| Crystal | Space group | Method | Result |
|---|---|---|---|
| BaCl8CsFe2 | C2/m, No. 12 | r2SCAN+U+rVV10 | E_above_hull 114 meV per atom; D(EF) 0.73 per eV per atom; bare linear specific-heat coefficient γb 20.8 mJ/(mol K²); density 2.94 g/cm³ |
| Ca3InN3 | Cmcm, No. 63 | DFT (r2SCAN) | vibrational entropy at 50 K 9.8 J/(mol K); vibrational entropy at 100 K 41.3 J/(mol K); vibrational entropy at 200 K 109.2 J/(mol K); vibrational entropy at 298 K 163.8 J/(mol K); vibrational entropy at 600 K 275.1 J/(mol K); vibrational entropy at 1000 K 361.2 J/(mol K) |